When SnGe$_{3}$ (P$\bar{6}$m2) is calculated with MACE-MPA-0 (machine-learned potential), the volume of the conventional unit cell (8 atoms) is 209.3 Å³.

We ran DFT-PBE on NaOH (Pbcm) and found that its volume of the conventional unit cell is 121.0 Å³ and its number of formula units Z is 4.

When RbAg$_{2}$H$_{2}$F (I4/mmm) is calculated with hybrid DFT (HSE06), the volume of the conventional unit cell is 209.8 Å³, the number of atoms in the cell is 12 and the volume per atom is 17.48 Å³.

When Al2GeO (I-42d) is calculated with r²SCAN+rVV10, the volume of the conventional unit cell (16 atoms) is 249.9 Å³.

When RbCuSe (P6$_{3}$/mmc) is calculated with SevenNet-l3i5 (machine-learned potential), the volume of the conventional unit cell (Z = 2) is 162.7 Å³.

When AgGaSnSe$_{4}$ (I$\bar{4}$) is calculated with WC, the volume of the conventional unit cell (Z = 2) is 376.4 Å³.

We ran DFT (r2SCAN) on EuMgTcH6 (F-43m) and found that its volume of the conventional unit cell is 351.7 Å³, its number of atoms in the cell is 36 and its volume per atom is 9.770 Å³.

When MnFeCoNi (R3m) is calculated with DFT-PBEsol, the volume of the conventional unit cell (hexagonal axes) is 124.3 Å³ and the number of atoms in the cell is 12.